Calculated properties

cesium lithium gold iodide Cs3Li2AuI6 (space group Cmc2_1) by a learned potential, harmonic, at constant volume, on a structure that the potential relaxed and DFT didn't → harmonic heat capacity at 298 K by a learned potential 289 J/(mol K)